Calculated properties

Formula; Symmetry; Functional; Energy gain upon hole self-trapping [eV]; Self-trapped hole (STH) level above Ev [eV]
orthorhombic BaY2O4; Pnma, no. 62; r²SCAN; 0.45; 1.37